## BaPb$_{6}$Sr (R$\bar{3}$m)
DFT (r2SCAN) results
cell volume (hexagonal axes): 1593 Å³
number of atoms in the cell: 48

## CaHfK$_{2}$S$_{4}$ (P2/m)
sX-LDA results
cell volume V (8 atoms): 186.3 Å³

## Ag$_{3}$AsCa$_{3}$P$_{2}$ (P$\bar{6}$2c)
PET-OMat-S (machine-learned potential) results
volume of the unit cell (Z = 2): 373.5 Å³

## Pb$_{2}$Te$_{3}$Tl$_{2}$ (R$\bar{3}$m)
DFT (r2SCAN) results
unit-cell volume (hexagonal axes): 747.0 Å³
number of formula units Z: 3
volume per atom: 35.57 Å³